Calculated properties

* L12 VIr₃, pressurized to 2 GPa: r²SCAN mean density of states in a window of roughly ±0.2 eV centred on EF 0.477 states/eV per atom, avg. Fermi velocity vF 5.247 10⁵ m/s, modulus of rigidity (Hill average) 242.2 GPa, VRH Young's modulus 592.9 GPa, C11 603.2 GPa, C12 235.3 GPa